Calculated properties

AlIn2As3 in I-4m2 by PBE+D3(BJ) -> unit cell volume (12 atoms) 320.4 Å³
NaCl-type terbium monoselenide by TPSS -> unit cell volume 197.1 Å³, number of atoms in the cell 8
NpFeTlO6 in P-31c by r2SCAN -> unit cell volume (18 atoms) 234.7 Å³, volume per atom 13.04 Å³
PdCuCl4 in Pbam by r2SCAN+rVV10 -> unit cell volume 535.7 Å³, number of atoms in the cell 24, volume per atom 22.32 Å³
CaSiSeO6 in P312 by SevenNet-l3i5 (machine-learned potential) -> unit cell volume (9 atoms) 102.6 Å³
Ni5Ge3 in C2/c by PET-OMAD-S (machine-learned potential) -> unit cell volume (Z = 4) 382.6 Å³
TiSi2O6 in C222 by PET-OMat-S+D3(BJ) (machine-learned potential) -> unit cell volume 284.4 Å³, number of formula units Z 2
SrCaC2O6 in P-1 by r2SCAN -> unit cell volume (20 atoms) 256.6 Å³, volume per atom 12.83 Å³
Cs2Ir5O10 in P21/m by r2SCAN -> unit cell volume 583.8 Å³, number of atoms in the cell 34
GeIr2Te3 in P21 by r2SCAN+rVV10 -> unit cell volume (Z = 2) 252.6 Å³, volume per atom 21.05 Å³
CaPI in Fmmm by PBE -> unit cell volume 749.5 Å³, number of formula units Z 8
In7NP6 in R3m by MACE-MPA-0 (machine-learned potential) -> unit cell volume (hexagonal axes) 1053 Å³, number of atoms in the cell 42